Calculated properties

According to r²SCAN+rVV10 with HSE06 band edges, Li vacancy in LiAlTe2 (space group I-42d) (in the growth that favours it most) (remark: further charges may be stable) has a formation energy with the Fermi level at midgap of -0.06 eV.
At the r²SCAN+rVV10 with HSE06 band edges level, Sr on Ag's site in Rb2AgNbS4 (space group Fddd) (in the growth that favours it most) (remark: further charges may be stable) shows a formation energy with the Fermi level at midgap of 2.34 eV.
At the r²SCAN with HSE06 band edges level, Li replacing Sr (Li_Sr) in Cu2SrO2 (space group I4_1/amd) (defect formation energy minimized over growth conditions) (remark: further charges may be stable) shows a formation energy with the Fermi level at midgap of 0.18 eV.
According to r²SCAN with HSE06 band edges, Cl replacing O (Cl_O) in La4SiO8 (space group Pnma) (Wyckoff position 8d at (0.0, 0.51, 0.26), chemical potential limit that minimizes the defect formation energy) has a formation energy with the Fermi level at midgap of 1.03 eV.
At the r²SCAN with HSE06 band edges level, Al replacing Mg (Al_Mg) in HgMg3S4 (space group Pmn2_1) (2a site, fractional coordinates 0, 0.17, 0, growth limit where the defect forms most readily) (remark: further charges may be stable) shows a formation energy with the Fermi level at midgap of -0.26 eV.
According to r²SCAN with HSE06 band edges, Cu vacancy in BaCuSeF (space group P4/nmm) (in the growth that favours it most) has a formation energy with the Fermi level at midgap of -0.80 eV.
At the r²SCAN with HSE06 band edges level, a Ca-on-Mg antisite defect (Ca_Mg) in MgCaGe (space group Pnma) (defect formation energy minimized over growth conditions) shows a formation energy with the Fermi level at midgap of 0.34 eV.
At the r²SCAN with HSE06 band edges level, Tb on Na's site in K4Na2Si6O15 (space group C2/c) (in the growth that favours it most) (remark: further charges may be stable) shows a formation energy with the Fermi level at midgap of -0.57 eV.
At the r²SCAN with HSE06 band edges level, a N-on-Si antisite defect (N_Si) in Ca5Si2N6 (space group C2/m) (most favourable growth environment for this defect, position 4i, (x, y, z) = (0.35, 0, 0.93)) (remark: further charges may be stable) shows a formation energy with the Fermi level at midgap of 4.16 eV.
According to r²SCAN+rVV10 with HSE06 band edges, N replacing Te (N_Te) in Y2BaTe4 (space group Pnma) (Wyckoff position 4c at (0.09, 0.25, 0.58), growth conditions giving the defect its lowest formation energy) has a formation energy with the Fermi level at midgap of 1.47 eV.
At the r²SCAN with HSE06 band edges level, Br replacing S (Br_S) in CoAsS (space group Pmn2_1) (defect formation energy minimized over growth conditions) (remark: further charges may be stable) shows a formation energy with the Fermi level at midgap of 1.87 eV.
At the r²SCAN with HSE06 band edges level, a Sr self-interstitial (Sr_i) in Sc2SrS4 (space group Pnma) (defect formation energy minimized over growth conditions) (remark: further charges may be stable) shows a formation energy with the Fermi level at midgap of 2.92 eV.